{"formula": "Y2S3", "sg": "Pnma", "xc": "PBEsol", "volume of the unit cell [Å³]": 415.0, "number of formula units Z": 4}
{"formula": "LaSbTe", "sg": "Pnma, #62", "xc": "r²SCAN+rVV10", "volume of the unit cell [Å³]": 375.4, "number of atoms in the cell": 12}
{"formula": "CdSn3S4", "sg": "R-3m", "xc": "r2SCAN", "volume of the unit cell (hexagonal axes, 24 atoms) [Å³]": 562.3}
{"formula": "half-Heusler ScAuSn", "sg": "F-43m", "xc": "MACE-MPA-0 (machine-learned potential)", "volume of the unit cell [Å³]": 278.8, "number of formula units Z": 4}
{"formula": "W₃TiS₆Se₂", "sg": "R-3m, #166", "xc": "PET-OMAD-S (machine-learned potential)", "volume of the unit cell (hexagonal axes) [Å³]": 641.4, "number of formula units Z": 3}
{"formula": "Tl₈B₂Se₆BrCl", "sg": "P1, #1", "xc": "r2SCAN", "volume of the unit cell [Å³]": 536.6, "number of formula units Z": 1}
{"formula": "Ti3SiO", "sg": "Pm-3m", "xc": "r2SCAN", "volume of the unit cell (5 atoms) [Å³]": 66.75, "volume per atom [Å³]": 13.35}
{"formula": "Be₄CdS₄Se", "sg": "R3m, #160", "xc": "r2SCAN", "volume of the unit cell (hexagonal axes, Z = 3) [Å³]": 504.5}
{"formula": "FeMnY₂O₆", "sg": "P2₁/c, #14", "xc": "r2SCAN", "volume of the unit cell (20 atoms) [Å³]": 224.6}
{"formula": "Pt₂MoNb", "sg": "Pm, #6", "xc": "PBEsol", "volume of the unit cell (Z = 2) [Å³]": 123.6}
{"formula": "Sc4AgAuHgAl", "sg": "C2/m", "xc": "PET-MAD-S 1.6 (machine-learned potential)", "volume of the unit cell (32 atoms) [Å³]": 645.7, "volume per atom [Å³]": 20.18}
{"formula": "Ti₂BTe", "sg": "R-3m, #166", "xc": "PBEsol", "volume of the unit cell (hexagonal axes) [Å³]": 189.4, "number of atoms in the cell": 12, "volume per atom [Å³]": 15.79}
{"formula": "Sn2Pb3Si3", "sg": "Amm2", "xc": "r2SCAN", "volume of the unit cell [Å³]": 498.1, "number of formula units Z": 2}
{"formula": "CuCs₂F₄", "sg": "Cmce, #64", "xc": "r²SCAN+U", "volume of the unit cell (28 atoms) [Å³]": 544.3, "volume per atom [Å³]": 19.44}
{"formula": "Hg₃STe₂", "sg": "C2, #5", "xc": "PBEsol", "volume of the unit cell [Å³]": 337.1, "number of atoms in the cell": 12}
{"formula": "Sn₂Ir", "sg": "I4/mcm, #140", "xc": "PBEsol", "volume of the unit cell (12 atoms) [Å³]": 234.9}
{"formula": "Pd₂LaIn", "sg": "R-3m, #166", "xc": "SCAN", "volume of the unit cell (hexagonal axes) [Å³]": 266.3, "number of atoms in the cell": 12}
{"formula": "scheelite-type TcRbO₄", "sg": "I4₁/a, #88", "xc": "r2SCAN", "volume of the unit cell (Z = 4) [Å³]": 448.6}
{"formula": "Mo₂ZrHfSi₂", "sg": "Cm, #8", "xc": "PET-MAD-S 1.6 (machine-learned potential)", "volume of the unit cell [Å³]": 197.4, "number of formula units Z": 2, "volume per atom [Å³]": 16.45}
{"formula": "Cd₄SeS₃", "sg": "P-43m, #215", "xc": "WC", "volume of the unit cell [Å³]": 202.1, "number of formula units Z": 1}
{"formula": "Pt₇Sr₃Si₂", "sg": "R-3m, #166", "xc": "r2SCAN", "volume of the unit cell (hexagonal axes, 36 atoms) [Å³]": 683.6, "volume per atom [Å³]": 18.99}
{"formula": "3R-WS2", "sg": "R3m", "xc": "r²SCAN+rVV10", "volume of the unit cell (hexagonal axes, Z = 3) [Å³]": 163.1}
{"formula": "FeNbSb half-Heusler", "xc": "rVV10", "volume of the unit cell (12 atoms) [Å³]": 217.9}
{"formula": "Cu₇Ag", "sg": "R-3m, #166", "xc": "EAM (force field)", "volume of the unit cell (hexagonal axes, 24 atoms) [Å³]": 305.0}
{"formula": "Sn₂InMg₉", "sg": "P4/mmm, #123", "xc": "r2SCAN", "volume of the unit cell [Å³]": 265.6, "number of formula units Z": 1}
{"formula": "La₃Sb₅O₁₂", "sg": "I-43m, #217", "xc": "HSE06", "volume of the unit cell [Å³]": 1401, "number of atoms in the cell": 80}
{"formula": "Cu₂Ta", "sg": "I4/mmm, #139", "xc": "PBEsol", "volume of the unit cell [Å³]": 80.92, "number of formula units Z": 2}
{"formula": "CrInMnI₆", "sg": "P-31c, #163", "xc": "r²SCAN+U+rVV10", "volume of the unit cell (18 atoms) [Å³]": 615.1, "volume per atom [Å³]": 34.17}
{"formula": "In₂AsSb", "sg": "P3m1, #156", "xc": "MACE-MPA-0 (machine-learned potential)", "volume of the unit cell (4 atoms) [Å³]": 131.5}
{"formula": "NiAs-type LaI", "xc": "r²SCAN+rVV10", "volume of the unit cell [Å³]": 131.2, "number of atoms in the cell": 4, "volume per atom [Å³]": 32.79}
{"formula": "H6InGaN2F6", "sg": "Cm", "xc": "SevenNet-l3i5 (machine-learned potential)", "volume of the unit cell [Å³]": 339.3, "number of formula units Z": 2}
{"formula": "Zn₄MgS₅", "sg": "I-4, #82", "xc": "r2SCAN", "volume of the unit cell [Å³]": 403.4, "number of atoms in the cell": 20}